Simulation summary

formula; space group; case; theory; remark; result
Pt2Ni3IrAl6; Amm2; -; MS-B86bl; doubtful: it includes the strain energy of another functional's geometry; ΔEf -0.84 eV/atom
BaSrAu3Al4As; P-4m2; (2+2) SL; r2SCAN; -; ΔEf -0.66 eV/atom
cobalt-iron-hafnium amorphous alloy (74 at.% Co, 15 at.% Fe and 11 at.% Hf); -; -; r2SCAN; a learned potential made the glass; "density (d) 9.781 g/cm3; formation energy -0.011 eV/atom"
Fm-3m YB12(110) on Pna21 ZnSiN2(010); -; -; r²SCAN+rVV10; this method failed a lab check: work of separation; interface separation energy 3.09 J/m²
DyRh2Si2; I4/mmm; neutral Rh-site vacancy, in the rhodium-rich limit; r2SCAN; -; defect formation enthalpy ΔHf 2.84 eV
zinc-blende CdS; -; W interstitial; DD-RSH-CAM; further charges may be stable; "(4+/3+) level relative to the valence band maximum 1.16 eV; (4+/3+) level's depth below the conduction band minimum 1.52 eV; (2+/+) level relative to the valence band maximum 2.01 eV; (2+/+) level's depth below the conduction band minimum 0.67 eV"
Ca2YGa4; Immm; -; r2SCAN; -; "absorptive part of the interband relative permittivity at 3 eV 8.9; absorptive part of the interband relative permittivity at 5 eV 7.5"
LaPt2Ge2; I4/mmm; -; r2SCAN; -; softest optical mode frequency at q = 0 (negative if unstable) -61.77 cm^-1
La2Rh2Ag; P2/m; (001)-plane biaxial strain: -1.2%; PET-MAD-S 1.6 (machine-learned potential); -; "strain energy 3.143 meV per atom; direction-averaged in-plane stress σip (positive for tension) -1.820 GPa"
Sr3Mg4Pd4; Immm; -; r2SCAN; -; "volume-specific absorption cross-section σ_abs/V of a small sphere in H₂O (400–700 nm) 30 μm²/μm³; volume-specific absorption cross-section σ_abs/V of a small sphere in H₂O (700–1350 nm) 4.9 μm²/μm³"
Zr2V2C3; C2/m; double counting: fixed, bands: pbesol, kelvin: 600; PBEsol+DMFT at 600 K with a fixed double counting, paramagnetic; -; "Eg (DMFT, paramagnetic) 0.0 eV; DMFT mass enhancement 1/Z 1.13; γ per formula unit (DMFT) 8.3 mJ/(mol K²); largest screened local moment along one axis from paramagnetic DMFT 0.09 Bohr magnetons; largest unscreened (instantaneous) local moment along one axis within DMFT 1.74 Bohr magnetons"
PtS2/WSi2N4 van der Waals heterostructure; -; -; r²SCAN+rVV10 with HSE06 band edges; this method failed a lab check: barrier for holes; valence band offset of WSi2N4 with respect to PtS2 1.20 eV